Calculated properties

compound & symmetry & theory & result \\
\hline
AuBO$_{2}$ & P2$_{1}$/c, no. 14 & r²SCAN & cell volume V (16 atoms) 221.8 Å³ \\
2H-S$_{2}$Sn & - & PBEsol+D3(BJ) & unit-cell volume (Z = 1) 63.52 Å³ \\
S$_{4}$Se$_{2}$TiV$_{2}$ & P$\bar{3}$m1, no. 164 & rVV10 & unit-cell volume 175.3 Å³; number of atoms in the cell 9 \\
AsGa$_{2}$P & P3m1, no. 156 & MACE-MPA-0+D3(BJ) (machine-learned potential) & unit cell volume 259.5 Å³; number of formula units Z 3; volume per atom 21.63 Å³ \\
AsCeTe & Pnma, no. 62 & GGA-PBE & conventional cell volume (12 atoms) 330.2 Å³; volume per atom 27.52 Å³ \\
CuAu-ordered GaAlAs2 & P-4m2 & GFN1-xTB (tight binding) & unit cell volume (4 atoms) 91.24 Å³ \\
CoNi$_{2}$Sb$_{4}$Ti & P3m1, no. 156 & r²SCAN+rVV10 & unit cell volume (80 atoms) 1473 Å³; volume per atom 18.41 Å³ \\
InLaS$_{3}$ & Pnma, no. 62 & GGA-PBE & cell volume (Z = 4) 447.2 Å³ \\